Calculated properties

derived from HSE06, and from the study of self-trapping (r2SCAN, with the carrier's self-interaction removed), with any spin-orbit correction run on BiMg2VO6 (space group Pnma) finished: calculated E_g (incl. any SOC shift) − small electron polaron level depth = 2.49 eV
derived from HSE06, and from the study of self-trapping (r2SCAN, with the carrier's self-interaction removed), with any spin-orbit correction run on wolframite-type MgWO4 (space group P2/c, monoclinic) finished: calculated E_g (incl. any SOC shift) − small electron polaron level depth = 3.70 eV
derived from HSE06, and from the study of self-trapping (r2SCAN+rVV10, with the carrier's self-interaction removed), with any spin-orbit correction run on YBi3O6 (space group R-3, rhombohedral) finished: calculated E_g (incl. any SOC shift) − small electron polaron level depth = 1.06 eV